We ran DFT (r2SCAN) on Ruddlesden–Popper Na₂Gd₂Ti₃O₁₀ and found that its average electron effective mass is 0.71 m_e.
We ran DFT (r2SCAN) on CrNiAg₂ in Pma2 (remark: the magnetic order is undecided) and found that its total magnetic moment per atom is 0.15 μB per atom.
We ran DFT (r2SCAN) on Ti8C4Bi in C2/m and found that its mean interband ε″ (800–2500 nm) is 33.
We ran r²SCAN+rVV10 on LaSAt in R-3m and found that its area-normalized exfoliation energy is 12.7 meV/Å^2, its exfoliation energy is 41 meV atom⁻¹ and its monolayer IP is 6.40 eV.
When the gallium antimonide–In₀.₆₂₅Al₀.₃₇₅As₀.₃₇₅Sb₀.₆₂₅ heterointerface (substrate: GaSb(001)) is calculated with HSE06 with spin–orbit coupling, the band offset CBM(In₀.₆₂₅Al₀.₃₇₅As₀.₃₇₅Sb₀.₆₂₅) − CBM(GaSb) is -0.142 eV, the band offset VBM(GaSb) − VBM(In₀.₆₂₅Al₀.₃₇₅As₀.₃₇₅Sb₀.₆₂₅) is 0.262 eV, the calculated energy gap of GaSb is 0.589 eV and the calculated energy gap of In₀.₆₂₅Al₀.₃₇₅As₀.₃₇₅Sb₀.₆₂₅ is 0.709 eV.
When Fe2Pd9Sn in P4/mmm is calculated with DFT (r2SCAN), the magnitude of the spin contribution to the iron magnetic moment in the presence of SOC is 3.60 μ_B and the total ms (with SOC) is 9.10 μB per formula unit.
We ran DFT (r2SCAN) on Na₅CoO₂Se in P4/mmm and found that its hull distance is 0.0 meV atom⁻¹, its E_coh is 3.31 eV per atom and its mass per unit volume is 2.76 g/cm³.
We ran r²SCAN shifted to the HSE06 gap on ordered Rb₃.₅Na₀.₅ZnO₃ in P-1 and found that its long-wavelength refractive index is 1.74, its optical dielectric constant is 3.03, its RI at 589 nm is 1.79, its birefringence Δn at long wavelengths is 0.053, its optical anisotropy Δn (589 nm) is 0.074 and its Abbe number is 17.
When the point defect N_Se in KAgHfTe₂Se in P2₁/m is calculated with r²SCAN+rVV10 with HSE06 band edges, the acceptor level (-1/0) above Ev is 0.03 eV and the acceptor level (-1/0) below Ec is 0.59 eV.
We ran DFT (r2SCAN) on Bi3InO7 in C2221 and found that its m*_DOS (electrons) is 5.9 m_e, its electron effective density of states (Nc) at room temperature is 3.6e+20 per cm³, its CB1–CB2 separation is 0.00 eV, its hole mass is 3.0 m_e, its mdh* is 5.4 m_e and its effective valence band density of states (300 K) is 3.1e+20 per cm³.
We ran DFT-PBEsol on the point defect Sc_Ti (site 2 of 2) in Ti₄SnC₂P in P-6m2 (substituted fraction x = 1/16) and found that its density of states N(E) averaged over approximately EF ± 0.4 eV is 0.414 states/eV per atom.
We ran DFT (r2SCAN) on SrCuScTe3 in Cmcm and found that its modulus of elasticity in shear is 19 GPa and its elastic modulus (E) is 49 GPa.
When BaTiS3 in P4mm is calculated with WC (remark: doubtful: it includes the strain energy of another functional's geometry), the ΔEf is -1.73 eV per atom.
We ran PBEsol+D3 on Ba₂LaSbO₆ in C2/m and found that its calculated band-gap energy is 3.46 eV.
We ran r²SCAN+rVV10 on P63/mmc V2AlC(0001) on Cm AlGa3N4(010) [wurtzite (11-20)] (remark: this method failed a lab check: work of separation) and found that its work of separation W_sep is 3.26 J/m².
When hexagonal aluminum nitride (10-10) covered by orthorhombic aluminum tantalate (010) is calculated with r²SCAN+rVV10 with HSE06 band edges, the band offset VBM(AlTaO₄) − VBM(AlN) is -1.82 eV and the band offset CBM(AlTaO₄) − CBM(AlN) is -2.48 eV.